Simulation summary

| Crystal | Space group | Method | Result |
|---|---|---|---|
| In2AlGaP3As | Cm | GFN1-xTB (tight binding) | unit-cell volume 382.0 Å³; number of formula units Z 2 |
| Sn₂AgNi₄Sb | #139 | SOGGA11 | unit-cell volume (Z = 2) 296.2 Å³ |
| NaOsWO6 | P21/m | r2SCAN+rVV10 | unit-cell volume (Z = 2) 214.0 Å³; volume per atom 11.89 Å³ |
| Ta₃Ti | #123 | LDA | unit-cell volume 66.93 Å³; number of atoms in the cell 4; volume per atom 16.73 Å³ |
| SnTlCs | #215 | r²SCAN | unit-cell volume 574.6 Å³; number of formula units Z 4; volume per atom 47.88 Å³ |
| rock-salt lithium chloride | - | r2SCAN+rVV10 | unit-cell volume 130.7 Å³; number of atoms in the cell 8 |
| SrNaAs | #216 | PET-OMAD-S (machine-learned potential) | unit-cell volume 365.1 Å³; number of atoms in the cell 12 |
| Zn₃Cd₂Te₅ | #119 | WC | unit-cell volume 624.5 Å³; number of formula units Z 2 |